DFT results

[GGA-PBEsol] cubic Ni4ThCa (F-43m, #216): formation energy from the elements = -0.32 eV/atom